Calculated properties

[r2SCAN meta-GGA] orthorhombic CuEuSmS₃ (Pnma): unit cell volume = 526.8 Å³, number of atoms in the cell = 24
[r2SCAN+rVV10] K2Li2USe4 (C2/m): unit-cell volume (Z = 2) = 465.8 Å³
[r2SCAN+U+rVV10] CdI2-type VCl2 (P-3m1): volume of the conventional unit cell (Z = 1) = 64.56 Å³
[r2SCAN meta-GGA] tetragonal Pd₉Zr₂Y (P4/mmm): unit cell volume = 196.1 Å³, number of formula units Z = 1, volume per atom = 16.34 Å³
[GFN1-xTB (tight binding)] AlP (P42/mnm): conventional cell volume (8 atoms) = 180.0 Å³
[DFT (PBEsol)] tetragonal BeLi₂GeSe₄ (I4̄): conventional cell volume (16 atoms) = 340.1 Å³
[optB86b-vdW] TiNbCo6 (P-6m2) (remark: doubtful): conventional cell volume (8 atoms) = 91.75 Å³, volume per atom = 11.47 Å³
[r2SCAN meta-GGA] hexagonal AgZn₃Cd₆Sr (P6̄m2): cell volume V = 235.0 Å³, number of formula units Z = 1, volume per atom = 21.37 Å³
[DFT (PBEsol)] tetragonal Co₃PtZr₂Ge₄ (P4̄m2): cell volume V = 148.1 Å³, number of atoms in the cell = 10, volume per atom = 14.81 Å³
[DFT (PBEsol)] w-InN: unit-cell volume (Z = 2) = 61.99 Å³, volume per atom = 15.50 Å³
[r2SCAN meta-GGA] cubic Zn₃Si₇P₆ (I4̄3m): cell volume V (Z = 4) = 1311 Å³
[PET-OMat-S (machine-learned potential)] TlSe-type In₀.₅Ga₀.₅Se: conventional cell volume = 429.0 Å³, number of atoms in the cell = 16
[r2SCAN meta-GGA] monoclinic MoZrSi₄ (P2): unit cell volume (18 atoms) = 267.3 Å³
[rev-vdW-DF2] hexagonal WPBr (P6̄m2): unit cell volume (6 atoms) = 110.3 Å³
[MACE-MPA-0 (machine-learned potential)] tetragonal GaBiO₂S (P4mm): unit cell volume (Z = 1) = 81.65 Å³
[r2SCAN+D3(BJ)] NbSnTe2SSe (Pm): volume of the conventional unit cell (Z = 1) = 164.3 Å³